Simulation summary

Task: estimate the HSE06 result for the (11-20) facet of KAs4O6(N3) (#191) (top layer a half layer of O, then KAs4O2N3, from the bulk band edges).
Answer: CBM depth below vacuum 1.3 eV

Q: What does HSE06 give for the La2Mn2O3Se2 (001) surface (#139) (top layer a half layer of Se, then La, from the bulk band edges)?
A: The CBM depth below vacuum is 3.4 eV.

Q: What does r2SCAN give for the (11-1) facet of BiNbO4 (bismuth niobium oxide) (#15) (top layer O (out of BiO), then Bi (out of BiO) and O, from the bulk band edges)?
A: The CBM depth below vacuum is 3.7 eV.

Task: estimate the MVS result for a freestanding sheet of Sb2S3 (#2) (2-layer-thick film).
Answer: CBM depth below vacuum 3.2 eV

Q: What does HSE06 give for the BiHfSbO6 (0001) surface (#163) (top layer a half layer of Bi, then 3 O, from the bulk band edges)?
A: The CBM depth below vacuum is 2.4 eV.

Task: estimate the r2SCAN result for the orthorhombic Ba2SiO4 (001) surface (#62) (top layer Ba, then 2 O, from the bulk band edges).
Answer: CBM depth below vacuum -1.1 eV